When NaRh2B2 in Fddd is calculated with r2SCAN, the magnetic moment per formula unit is 0.00 μB.

When MnAu in C2/m is calculated with PBEsol, the total magnetic moment per formula unit is 0.00 μB.

We ran r²SCAN+rVV10 on BaSr2S3 in P63/mmc and found that its magnetic moment is 0.00 μB/formula unit.

When HfFe5S6 in P-31m is calculated with PBEsol (remark: not the ground state), the magnetic moment per formula unit is 5.61 μB.

When Ge10O17 in P1, #1 is calculated with r2SCAN, the magnetic moment is 0.00 μB per formula unit.

We ran r2SCAN on FeNiAs2 in Pmma and found that its total magnetic moment is 0.00 μB/formula unit.

When CuFeF6 in R32 is calculated with PBE, the magnetic moment is 0.00 μB/formula unit.

When Cs2FeGaS4 in C2, #5 is calculated with r²SCAN+rVV10, the magnetic moment is 0.00 μB/formula unit.

When antimony(III) bromide in P6_3/mcm, #193 is calculated with r²SCAN+rVV10, the total magnetic moment is 0.00 μB/formula unit.

We ran HISS on ErB2C in Pmma (remark: another spin order may be lower) and found that its net moment per formula unit is 2.93 μB.

We ran r2SCAN on RuZn3 in I4/mmm, #139 and found that its magnetic moment is 0.00 μB/formula unit.

When ZnGa2SnN4 in I-42m, #121 is calculated with r2SCAN, the net moment is 0.00 μB/formula unit.